First-principles data

Within DFT-r2SCAN, TiTa4Mo [C2/m] is found to have a Re(ε) at 633 nm of -3.0 and an Im(ε) at 633 nm of 14.
Within DFT-HSE06, orthorhombic Ge$_{2}$S$_{3}$ [Pnma] is found to have a theoretical bandgap of 0.99 eV.
Ni incorporated on the Zn sublattice (NiZn) in tetragonal ZnLaPO [P4/nmm] (under the most favorable growth conditions for the defect) was studied in r2SCAN with HSE06 band edges (remark: further charges may be stable), where its energy of defect formation with the Fermi level at the gap centre equals 0.88 eV.
The (1 0 0) facet of tetragonal AlZn$_{2}$Cu [I4/mmm] (3.8 Å thick film) was studied in DFT-r2SCAN, where its surface energy σ equals 1.19 J/m^2.
orthorhombic Ga$_{3}$Fe$_{5}$Ge$_{2}$ [Cmcm] was studied in DFT-r2SCAN, where its atomic volume equals 13.8 Å3/atom.
cubic SnMn$_{3}$ [Pm$\bar{3}$n] was studied in DFT-r2SCAN, where its PDOS(E$_{F}$) of manganese 3d orbitals per eV per atom of Mn equals 0.62, its PDOS(E$_{F}$) of tin 5s orbitals per eV per atom of Sn equals 0.019 and its PDOS(E$_{F}$) of tin 5p orbitals per eV per atom of Sn equals 0.21.
orthorhombic Zn$_{4}$SeTe$_{3}$ [Amm2] was studied in DFT-HSE06, where its theoretical bandgap equals 1.69 eV.
Na2FeReO6 [R-3] was studied in r2SCAN+U, where its electron effective mass in the ab plane equals 1.6 mₑ and its effective electron mass in the c direction equals 1.0 mₑ.
The (10-10) surface of DyAgSn [P63mc] (4.1 Å film) was studied in SCAN+rVV10, where its theoretical bandgap equals 0.00 eV.
hexagonal Al$_{3}$IrHf$_{3}$Si$_{2}$ [P$\bar{6}$2m] was studied in SCAN+rVV10, where its average DOS within approximately ±0.2 eV of the Fermi level equals 0.608 states/eV per atom.
Within DFT-HSE06, orthorhombic PbCsBr$_{3}$ is found to have a theoretical lowest direct band-gap energy E$_{dir}$ of 3.898 eV.
Within MACE-MPA-0 (machine-learned potential), tetragonal Bi$_{2}$Ba$_{3}$N$_{7}$ [I4/mmm] is found to have a single-crystal elastic constant C44 of 13.44 GPa, a ν$_{H}$ of 0.337, a v$_{L}$ (polycrystal) of 3.892 km/s, a shear sound speed (polycrystalline) of 1.928 km/s and a Debye characteristic temperature from elastic data of 242.3 K.